When Ga3AgBa (space group #107) (ε_biax = +2.4% in the (001) plane) is calculated with DFT-PBEsol, the avg. in-plane stress (+ = tension) is 1.620 GPa.